[r²SCAN with HSE06 band edges] CaSc₂S₄ in Pnma, No. 62, substitutional Mg on the Sc site, Wyckoff site 4c, atomic coordinates 0.06, 0.25, 0.39 (remark: further charges may be stable): transition level above valence band (+1/-1) = 0.13 eV, transition level below conduction band (+1/-1) = 2.14 eV
[r²SCAN with HSE06 band edges] Hf₃SnO₈ in P2, No. 3, substitutional Sb on the Sn site: transition level above valence band (+1/-1) = 3.86 eV, transition level below conduction band (+1/-1) = 1.65 eV
[DD-RSH-CAM] Sr3Sc2O6 in I4/mmm, Zr on Sc's site (remark: further charges may be stable): transition level above valence band (+1/0) = 4.61 eV, transition level below conduction band (+1/0) = 0.90 eV
[r²SCAN+rVV10 with HSE06 band edges] HgInAsSe in R3m, Mg on In's site: transition level above valence band (0/-1) = 0.02 eV, transition level below conduction band (0/-1) = 0.18 eV
[r2SCAN] glassy Ta₂₈.₅₇O₇₁.₄₃ (at.%), interstitial Al atom, site average (remark: the same calculation in HSE06 failed its lab check; a learned potential made the glass): transition level above valence band (+3/+2) = 3.44 eV, transition level above valence band (+2/+1) = 3.30 eV, transition level above valence band (+3/+1) = 3.37 eV
[r²SCAN with HSE06 band edges] GaAl₂N₃ in Cc, No. 9, substitutional Mg on the Al site, Wyckoff position 4a (0, 0.25, 0.5) (remark: further charges may be stable): transition level above valence band (0/-1) = 1.06 eV, transition level below conduction band (0/-1) = 3.51 eV
[DD-RSH-CAM] Ba₃S₄I₂ in C2/c, No. 15, interstitial H atom: transition level above valence band (+1/-1) = 1.75 eV, transition level below conduction band (+1/-1) = 2.37 eV
[r²SCAN with HSE06 band edges] Y₃CuGeSe₇ in P6₃, No. 173, Cu antisite on the Y site: transition level above valence band (-1/-2) = 1.10 eV, transition level below conduction band (-1/-2) = 0.96 eV
[HSE06] Ba₂HfTiO₆ in P4mm, No. 99, O vacancy, 1b site (0.5, 0.5, 0.96) (remark: further charges may be stable): transition level above valence band (+2/+1) = 3.40 eV, transition level below conduction band (+2/+1) = 0.65 eV
[HSE06] HgCdS2 in Pmn21, La on Hg's site: transition level above valence band (+1/0) = 1.24 eV, transition level below conduction band (+1/0) = 0.00 eV
[r²SCAN+rVV10 with HSE06 band edges] Cs₂LiScCl₆ in R3̄m, No. 166, Sc antisite on the Li site (remark: further charges may be stable): transition level above valence band (+2/+1) = 3.32 eV, transition level below conduction band (+2/+1) = 2.09 eV, transition level above valence band (+1/0) = 4.59 eV, transition level below conduction band (+1/0) = 0.82 eV
[DD-RSH-CAM] AgZn2GaSe4 in I-42m, Se vacancy: transition level above valence band (+2/0) = 1.15 eV, transition level below conduction band (+2/0) = 1.23 eV
[r2SCAN] fluorite calcium fluoride, substitutional O on the F site complexed with a Ca vacancy (remark: the host may rearrange around O_F–v_Ca(-1); O_F–v_Ca can rearrange into a lower defect): transition level above valence band (-1/-2) = 2.53 eV
[r2SCAN] alpha-alumina in R3̄c, No. 167, interstitial H atom complexed with an interstitial H atom: transition level above valence band (+2/0) = 3.21 eV, transition level above valence band (0/-2) = 6.33 eV
[r2SCAN] glassy La₂₀Al₂₀O₆₀ (at.%), substitutional B on the Al site, site average (remark: the same calculation in HSE06 failed its lab check; a learned potential made the glass): transition level above valence band (+1/0) = 0.02 eV, transition level above valence band (0/-1) = 4.11 eV
[HSE06] Ag₂CdSnSe₂S₂ in Fmm2, No. 42, substitutional In on the Cd site: transition level above valence band (+1/0) = 0.89 eV, transition level below conduction band (+1/0) = 0.01 eV